[r2SCAN with HSE06's shift] glassy Ti0.73Al0.27O1.865 (remark: a learned potential made the glass): calculated Tauc gap = 4.031 eV, refractive index at 633 nm = 2.268
[r2SCAN with HSE06's shift] glassy As0.23Te0.36Se0.41 (remark: a learned potential made the glass; this method failed a lab check: Tauc gap, between like materials): calculated Tauc gap = 0.906 eV
[r2SCAN with HSE06's shift] glassy Al0.56Hf0.23La0.16Sr0.05O1.59 (remark: a learned potential made the glass): calculated Tauc gap = 5.806 eV, refractive index at 633 nm = 1.842
[r2SCAN with HSE06's shift] amorphous Ge22P15Se32S31 (remark: a learned potential made the glass; this method failed a lab check: Tauc gap, between like materials): calculated Tauc gap = 1.87 eV
[r2SCAN with HSE06's shift] glassy Al0.52B0.2Si0.16Zr0.12O1.64 (remark: a learned potential made the glass): calculated Tauc gap = 5.622 eV, refractive index at 633 nm = 1.683
[r2SCAN with HSE06's shift] glassy Ge0.2Sb0.22Se0.58 (remark: a learned potential made the glass; this method failed a lab check: Tauc gap, between like materials): calculated Tauc gap = 1.211 eV
[r2SCAN with HSE06's shift] glassy As0.24Te0.23Se0.53 (remark: a learned potential made the glass; this method failed a lab check: Tauc gap, between like materials): calculated Tauc gap = 1.042 eV
[r2SCAN with HSE06's shift] glassy Si0.84Ca0.09B0.07O1.875 (remark: a learned potential made the glass): calculated Tauc gap = 7.381 eV, refractive index at 633 nm = 1.484
[r2SCAN with HSE06's shift] amorphous Si87Mg13 oxynitride with 80% N (remark: a learned potential made the glass): calculated Tauc gap = 4.868 eV, refractive index at 633 nm = 1.918
[r2SCAN with HSE06's shift] glassy HfAlOxNy (Hf:Al = 62:38, O:N = 78:22) (remark: a learned potential made the glass): calculated Tauc gap = 4.08 eV, refractive index at 633 nm = 2.107
[r2SCAN with HSE06's shift] amorphous Ge18As12Se45S25 (remark: a learned potential made the glass; this method failed a lab check: Tauc gap, between like materials): calculated Tauc gap = 1.97 eV
[r2SCAN with HSE06's shift] glassy As0.1Sb0.53Te0.3S0.07 (remark: a learned potential made the glass; this method failed a lab check: Tauc gap, between like materials): calculated Tauc gap = 0.424 eV
[r2SCAN with HSE06's shift] glassy Al0.84Nb0.16O1.66 (remark: a learned potential made the glass): calculated Tauc gap = 4.549 eV, refractive index at 633 nm = 1.822
[r2SCAN with HSE06's shift] glassy SiAlOxNy (Si:Al = 82:18, O:N = 18:82) (remark: a learned potential made the glass): calculated Tauc gap = 4.76 eV, refractive index at 633 nm = 1.970
[r2SCAN with HSE06's shift] glassy Ta0.58Y0.31Hf0.11O2.135 (remark: a learned potential made the glass): calculated Tauc gap = 4.806 eV, refractive index at 633 nm = 2.077
[r2SCAN with HSE06's shift] glassy Sn0.51Ga0.49O1.755 (remark: a learned potential made the glass): calculated Tauc gap = 2.442 eV, refractive index at 633 nm = 2.013